monoclinic Ba₂P₂Se₆ (barium hexaselenohypodiphosphate) (P2₁/c), Hᵢ
functional: DD-RSH-CAM
remark: further charges may be stable
transition level above valence band (+1/-1): 2.00 eV
transition level below conduction band (+1/-1): 1.61 eV

orthorhombic Ba₂YGeS₅ (Cmc2₁)
functional: r2SCAN+rVV10
electrons per atom (filled shells, Ba 5p): 6.0
band centre from the Fermi level (filled shells, Ba 5p): -13.53 eV
electrons per atom (filled shells, Y 4d): 1.7
electrons per atom (filled shells, Ge 4s): 1.5
band centre from the Fermi level (filled shells, Ge 4s): -9.27 eV
electrons per atom (filled shells, Ge 4p): 2.2